DFT results

Within r2SCAN+D3(BJ)-ATM, GaLuF₆ in R3̄, #148 is found to have a lowest ω_opt(Γ) (< 0 if imaginary) of 118.0 cm-1, an average high-frequency dielectric constant of 2.154, a polarization-averaged long-wavelength refractive index of 1.468 and a n_e − n_o of 0.011.
R-3m Pt3Te4(0001) on R-3m MgCN2(01-12) was studied in r2SCAN+rVV10 with HSE06 band edges (remark: this method failed a lab check: a barrier's change between two metals on one substrate), where its n-type SBH equals 3.59 eV and its p-type SBH equals 1.44 eV.
Within derived from diffusion Monte Carlo on cohesion (with LDA's fixed nodes) and from the RPA on formation and cohesion (on r2SCAN's orbitals), orthorhombic BaSiO₃ is found to have an amount by which the random phase approximation underestimates the cohesive energy of 0.24 eV per atom.
NpPdSrO₆ in P3̄1c, #163 was studied in r2SCAN, where its V_zz at the Sr nucleus equals -5.76 ×10²¹ V/m², its asymmetry parameter η of the Sr EFG tensor equals 0.00, its size of the Sr NMR quadrupolar coupling C_Q equals 42.5 MHz, its highest zero-field quadrupole resonance frequency of the Sr nuclei equals 7.08 MHz, its V_zz at the O nucleus equals 11.1 ×10²¹ V/m² and its asymmetry parameter η of the O EFG tensor equals 0.40.